Crystal	Space group	Functional	Remark	Result
NH$_4$SnN$_2$I$_3$	R3m, No. 160	r2SCAN	-	unit-cell volume (hexagonal axes, 33 atoms) 929.9 Å³; volume per atom 28.18 Å³
Sr$_2$Pd$_4$InGa$_3$	P$\bar{4}$m2, No. 115	r2SCAN	-	unit-cell volume 207.4 Å³; number of atoms in the cell 10
ordered Hf$_{0.25}$Ti$_{0.75}$N	P4/mmm, No. 123	r2SCAN	-	unit-cell volume (8 atoms) 81.01 Å³
Sr24Nb15VO64	R3m	r2SCAN	-	unit-cell volume (hexagonal axes) 4858 Å³; number of atoms in the cell 312
Sr2CdSe3	Immm	MACE-MPA-0 (machine-learned potential)	-	unit-cell volume 346.7 Å³; number of atoms in the cell 12; volume per atom 28.89 Å³
Rb6BaI8	Fm-3m	r2SCAN	-	unit-cell volume (Z = 4) 3250 Å³; volume per atom 54.16 Å³
B₂TeSeS₂	No. 2	r2SCAN+D3(BJ)	-	unit-cell volume 294.6 Å³; number of formula units Z 2
Sr$_2$IrBiO$_6$	P$\bar{1}$, No. 2	MACE-MPA-0 (machine-learned potential)	not the ground state	unit-cell volume (10 atoms) 147.1 Å³
C15 ScAl2	Fd-3m	SCAN	-	unit-cell volume (Z = 8) 430.6 Å³
CoTaNbSb3	I212121	r2SCAN	-	unit-cell volume (24 atoms) 475.3 Å³
YCO	C2/m, No. 12	r2SCAN	-	unit-cell volume (12 atoms) 170.6 Å³
TiMoGe$_4$	Cmmm, No. 65	PBEsol	-	unit-cell volume 182.0 Å³; number of atoms in the cell 12; volume per atom 15.17 Å³
Ta$_2$VC$_3$	P4/mmm, No. 123	PET-OMat-S (machine-learned potential)	-	unit-cell volume (12 atoms) 127.6 Å³
WGe$_2$	I4/mmm, No. 139	r2SCAN	-	unit-cell volume (6 atoms) 90.36 Å³
SrYZn$_4$	Immm, No. 71	rev-vdW-DF2	-	unit-cell volume 266.2 Å³; number of formula units Z 2; volume per atom 22.18 Å³
K$_5$BiO$_5$	C2/m, No. 12	r2SCAN	-	unit-cell volume (22 atoms) 413.4 Å³
TiCuAl	P3m1, No. 156	PET-OMat-S (machine-learned potential)	-	unit-cell volume (3 atoms) 44.71 Å³
scheelite-type ZrGeO$_4$	-	vdW-DF2	-	unit-cell volume (24 atoms) 272.1 Å³
In$_2$W$_2$O$_5$	P2$_1$/c, No. 14	r2SCAN	-	unit-cell volume (72 atoms) 1066 Å³; volume per atom 14.80 Å³
ZrSiSe	P4/nmm, No. 129	r2SCAN	-	unit-cell volume (Z = 2) 114.5 Å³
AgIn$_2$Sn$_2$	Fmm2, No. 42	HSE06	-	unit-cell volume (20 atoms) 495.5 Å³
HfZrSe$_4$	P2/m, No. 10	LDA	-	unit-cell volume 139.1 Å³; number of formula units Z 1
Cu$_4$Pt$_4$Au	Imm2, No. 44	r2SCAN	-	unit-cell volume 252.9 Å³; number of formula units Z 2
CuPt-type In$_{0.5}$Ga$_{0.5}$As	-	PET-OMat-S+D3(BJ) (machine-learned potential)	-	unit-cell volume (hexagonal axes) 309.4 Å³; number of atoms in the cell 12
bcc Cu	-	GFN1-xTB (tight binding)	-	unit-cell volume (2 atoms) 28.24 Å³; volume per atom 14.12 Å³
Zr3GeSi2N8	Pm	PET-MAD-S 1.6 (machine-learned potential)	-	unit-cell volume (14 atoms) 192.8 Å³
Ta$_3$Co	Cmcm, No. 63	HSE06	doubtful: a missing or small moment may come from starting with too little spin, or none	unit-cell volume 257.1 Å³; number of formula units Z 4
CsPbCl$_2$Br	P4/mbm, No. 127	MACE-MPA-0 (machine-learned potential)	-	unit-cell volume (Z = 2) 382.4 Å³; volume per atom 38.24 Å³
MgRh2Ge2O8	Imm2	r2SCAN+U	-	unit-cell volume 293.5 Å³; number of formula units Z 2
ordered Al$_{0.75}$In$_{0.25}$Se$_2$	Cm, No. 8	r2SCAN+D3(BJ)	-	unit-cell volume 558.0 Å³; number of atoms in the cell 24
La$_2$AuCu	Pmc2$_1$, No. 26	PBEsol	-	unit-cell volume (8 atoms) 201.6 Å³
LiCuMnCl4	Imma	r2SCAN+U+rVV10	-	unit-cell volume 547.1 Å³; number of formula units Z 4